Calculated properties

Within r²SCAN+SOC, electrons in WMoSe3S (P-6m2) (remark: The undoped crystal's own electrons and holes change the coefficient by 10 μV/K or more up to 10¹⁸ per cm³ at 600 K and up to 10¹⁹ at 900 K, and the second set's often at heavier doping and lower temperature too. Those values hang on the gap, and on giving electrons and holes the same relaxation time. r2SCAN usually makes a gap too narrow. HSE06 gives these bands a gap of 0.79 eV) is found to have a thermoelectric power at 600 K and a carrier density of 1e+18 cm⁻³ of -478 uV/K, a thermoelectric power at 600 K and a carrier density of 1e+19 cm⁻³ of -307 uV/K, a thermoelectric power at 600 K and a carrier density of 1e+20 cm⁻³ of -118 uV/K and a thermoelectric power at 600 K and a carrier density of 1e+21 cm⁻³ of -68 uV/K.

Conduction electrons in tetragonal mercury zinc sulfide HgZnS2 (I-42d) was studied in HSE06+SOC, where its thermoelectric power at 600 K and a carrier density of 1e+18 cm⁻³ equals -340 uV/K, its thermoelectric power at 600 K and a carrier density of 1e+19 cm⁻³ equals -160 uV/K and its thermoelectric power at 600 K and a carrier density of 1e+20 cm⁻³ equals -50 uV/K.

Within HSE06+SOC, conduction electrons in tetragonal Zr3SiO8 (I-42m) is found to have a thermoelectric power at 600 K and a carrier density of 1e+18 cm⁻³ of -758 uV/K, a thermoelectric power at 600 K and a carrier density of 1e+19 cm⁻³ of -560 uV/K, a thermoelectric power at 600 K and a carrier density of 1e+20 cm⁻³ of -364 uV/K and a thermoelectric power at 600 K and a carrier density of 1e+21 cm⁻³ of -185 uV/K.

Within r²SCAN+SOC, holes in LiSrTa2O6(OH) (Ama2) is found to have a thermoelectric power at 600 K and a carrier density of 1e+18 cm⁻³ of 779 uV/K, a thermoelectric power at 600 K and a carrier density of 1e+19 cm⁻³ of 581 uV/K, a thermoelectric power at 600 K and a carrier density of 1e+20 cm⁻³ of 385 uV/K and a thermoelectric power at 600 K and a carrier density of 1e+21 cm⁻³ of 202 uV/K.

Within r²SCAN+SOC, holes in Ba2InO3Cl (P4/nmm) is found to have a thermoelectric power at 600 K and a carrier density of 1e+18 cm⁻³ of 614 uV/K, a thermoelectric power at 600 K and a carrier density of 1e+19 cm⁻³ of 416 uV/K, a thermoelectric power at 600 K and a carrier density of 1e+20 cm⁻³ of 219 uV/K and a thermoelectric power at 600 K and a carrier density of 1e+21 cm⁻³ of 69 uV/K.

Holes in monoclinic dilithium oxalate (P2_1/c) was studied in r²SCAN+SOC, where its thermoelectric power at 600 K and a carrier density of 1e+18 cm⁻³ equals 849 uV/K, its thermoelectric power at 600 K and a carrier density of 1e+19 cm⁻³ equals 651 uV/K, its thermoelectric power at 600 K and a carrier density of 1e+20 cm⁻³ equals 452 uV/K and its thermoelectric power at 600 K and a carrier density of 1e+21 cm⁻³ equals 252 uV/K.

Within HSE06+SOC, holes in C14 HfAl2 is found to have a thermoelectric power at 600 K and a carrier density of 1e+21 cm⁻³ of 41 uV/K.

Conduction electrons in rhombohedral RbIn3Cr2O8(OH)6 (R-3m) was studied in HSE06+SOC (remark: The electrons are so heavy that they may hop rather than move in bands, which the calculation assumes), where its thermoelectric power at 600 K and a carrier density of 1e+18 cm⁻³ equals -814 uV/K, its thermoelectric power at 600 K and a carrier density of 1e+19 cm⁻³ equals -616 uV/K, its thermoelectric power at 600 K and a carrier density of 1e+20 cm⁻³ equals -418 uV/K and its thermoelectric power at 600 K and a carrier density of 1e+21 cm⁻³ equals -218 uV/K.

Within r²SCAN+SOC, conduction electrons in triclinic CaAgP3O9 (P-1) is found to have a thermoelectric power at 600 K and a carrier density of 1e+18 cm⁻³ of -522 uV/K, a thermoelectric power at 600 K and a carrier density of 1e+19 cm⁻³ of -325 uV/K, a thermoelectric power at 600 K and a carrier density of 1e+20 cm⁻³ of -146 uV/K and a thermoelectric power at 600 K and a carrier density of 1e+21 cm⁻³ of -34 uV/K.

Within r²SCAN+SOC, conduction electrons in triclinic BaCa(O2)2 (P-1) is found to have a thermoelectric power at 600 K and a carrier density of 1e+18 cm⁻³ of -582 uV/K, a thermoelectric power at 600 K and a carrier density of 1e+19 cm⁻³ of -385 uV/K, a thermoelectric power at 600 K and a carrier density of 1e+20 cm⁻³ of -200 uV/K and a thermoelectric power at 600 K and a carrier density of 1e+21 cm⁻³ of -70 uV/K.

Holes in BiGaO2S (P4mm) was studied in HSE06+SOC, where its thermoelectric power at 600 K and a carrier density of 1e+18 cm⁻³ equals 733 uV/K, its thermoelectric power at 600 K and a carrier density of 1e+19 cm⁻³ equals 536 uV/K, its thermoelectric power at 600 K and a carrier density of 1e+20 cm⁻³ equals 346 uV/K and its thermoelectric power at 600 K and a carrier density of 1e+21 cm⁻³ equals 188 uV/K.

Within r²SCAN+SOC, holes in tetragonal silver copper niobium selenide AgCu2NbSe4 (P-42m) is found to have a thermoelectric power at 600 K and a carrier density of 1e+18 cm⁻³ of 637 uV/K, a thermoelectric power at 600 K and a carrier density of 1e+19 cm⁻³ of 439 uV/K, a thermoelectric power at 600 K and a carrier density of 1e+20 cm⁻³ of 250 uV/K and a thermoelectric power at 600 K and a carrier density of 1e+21 cm⁻³ of 102 uV/K.

Within HSE06+SOC, electrons in Sr2NI (R-3m) is found to have a thermoelectric power at 600 K and a carrier density of 1e+18 cm⁻³ of -613 uV/K, a thermoelectric power at 600 K and a carrier density of 1e+19 cm⁻³ of -416 uV/K, a thermoelectric power at 600 K and a carrier density of 1e+20 cm⁻³ of -224 uV/K and a thermoelectric power at 600 K and a carrier density of 1e+21 cm⁻³ of -76 uV/K.

Holes in breyite (monocalcium silicate) was studied in HSE06+SOC, where its thermoelectric power at 600 K and a carrier density of 1e+18 cm⁻³ equals 746 uV/K, its thermoelectric power at 600 K and a carrier density of 1e+19 cm⁻³ equals 548 uV/K, its thermoelectric power at 600 K and a carrier density of 1e+20 cm⁻³ equals 348 uV/K and its thermoelectric power at 600 K and a carrier density of 1e+21 cm⁻³ equals 142 uV/K.

Holes in trigonal Sm2O2Se (P-3m1) was studied in HSE06, where its thermoelectric power at 600 K and a carrier density of 1e+18 cm⁻³ equals 656 uV/K, its thermoelectric power at 600 K and a carrier density of 1e+19 cm⁻³ equals 458 uV/K, its thermoelectric power at 600 K and a carrier density of 1e+20 cm⁻³ equals 263 uV/K and its thermoelectric power at 600 K and a carrier density of 1e+21 cm⁻³ equals 88 uV/K.

Within HSE06+SOC, holes in monoclinic YSbF8 (P2_1/m) (remark: The holes are so heavy that they may hop rather than move in bands, which the calculation assumes) is found to have a thermoelectric power at 600 K and a carrier density of 1e+18 cm⁻³ of 822 uV/K, a thermoelectric power at 600 K and a carrier density of 1e+19 cm⁻³ of 624 uV/K, a thermoelectric power at 600 K and a carrier density of 1e+20 cm⁻³ of 425 uV/K and a thermoelectric power at 600 K and a carrier density of 1e+21 cm⁻³ of 224 uV/K.

Within HSE06+SOC, conduction electrons in hexagonal calcium silver phosphide CaAgP (P-62m) is found to have a thermoelectric power at 600 K and a carrier density of 1e+18 cm⁻³ of -159 uV/K and a thermoelectric power at 600 K and a carrier density of 1e+19 cm⁻³ of -106 uV/K.

Conduction electrons in monoclinic LaSiP3 (P2_1/c) was studied in r²SCAN+SOC (remark: The undoped crystal's own electrons and holes change the coefficient by 10 μV/K or more up to 10¹⁸ per cm³ at 900 K, and the second set's often at heavier doping and lower temperature too. Those values hang on the gap, and on giving electrons and holes the same relaxation time. r2SCAN usually makes a gap too narrow. HSE06 gives these bands a gap of 1.27 eV), where its thermoelectric power at 600 K and a carrier density of 1e+18 cm⁻³ equals -597 uV/K, its thermoelectric power at 600 K and a carrier density of 1e+19 cm⁻³ equals -403 uV/K, its thermoelectric power at 600 K and a carrier density of 1e+20 cm⁻³ equals -236 uV/K and its thermoelectric power at 600 K and a carrier density of 1e+21 cm⁻³ equals -107 uV/K.

Holes in tetragonal barium rhodium germanide BaRh2Ge2 (I4/mmm) was studied in HSE06+SOC, where its thermoelectric power at 600 K and a carrier density of 1e+18 cm⁻³ equals 2 uV/K, its thermoelectric power at 600 K and a carrier density of 1e+19 cm⁻³ equals 2 uV/K, its thermoelectric power at 600 K and a carrier density of 1e+20 cm⁻³ equals 2 uV/K and its thermoelectric power at 600 K and a carrier density of 1e+21 cm⁻³ equals 3 uV/K.

Within HSE06+SOC, conduction electrons in monoclinic molybdic oxide (Pc) is found to have a thermoelectric power at 600 K and a carrier density of 1e+18 cm⁻³ of -762 uV/K, a thermoelectric power at 600 K and a carrier density of 1e+19 cm⁻³ of -564 uV/K, a thermoelectric power at 600 K and a carrier density of 1e+20 cm⁻³ of -367 uV/K and a thermoelectric power at 600 K and a carrier density of 1e+21 cm⁻³ of -180 uV/K.

Holes in rhombohedral Bi2Se2S (R-3m) was studied in r²SCAN+SOC (remark: The undoped crystal's own electrons and holes change the coefficient by 10 μV/K or more up to 10¹⁸ per cm³ at 300 K, up to 10¹⁹ at 600 K and up to 10²⁰ at 900 K, and the second set's often at heavier doping and lower temperature too. Those values, of which some even have their sign reversed, hang on the gap, and on giving electrons and holes the same relaxation time. r2SCAN usually makes a gap too narrow. HSE06 gives these bands a gap of 0.13 eV), where its thermoelectric power at 600 K and a carrier density of 1e+19 cm⁻³ equals 191 uV/K, its thermoelectric power at 600 K and a carrier density of 1e+20 cm⁻³ equals 208 uV/K and its thermoelectric power at 600 K and a carrier density of 1e+21 cm⁻³ equals 94 uV/K.

Holes in monoclinic calcium zirconium oxide Ca2Zr3O8 (C2/m) was studied in HSE06+SOC, where its thermoelectric power at 600 K and a carrier density of 1e+18 cm⁻³ equals 802 uV/K, its thermoelectric power at 600 K and a carrier density of 1e+19 cm⁻³ equals 604 uV/K, its thermoelectric power at 600 K and a carrier density of 1e+20 cm⁻³ equals 406 uV/K and its thermoelectric power at 600 K and a carrier density of 1e+21 cm⁻³ equals 207 uV/K.

Conduction electrons in monoclinic lithium hexahydroxostannate (P2_1/c) was studied in r²SCAN+SOC, where its thermoelectric power at 600 K and a carrier density of 1e+18 cm⁻³ equals -493 uV/K, its thermoelectric power at 600 K and a carrier density of 1e+19 cm⁻³ equals -297 uV/K and its thermoelectric power at 600 K and a carrier density of 1e+20 cm⁻³ equals -124 uV/K.

Holes in kesterite-type Ag2ZnGeSe4 was studied in HSE06+SOC, where its thermoelectric power at 600 K and a carrier density of 1e+18 cm⁻³ equals 596 uV/K, its thermoelectric power at 600 K and a carrier density of 1e+19 cm⁻³ equals 401 uV/K, its thermoelectric power at 600 K and a carrier density of 1e+20 cm⁻³ equals 227 uV/K and its thermoelectric power at 600 K and a carrier density of 1e+21 cm⁻³ equals 104 uV/K.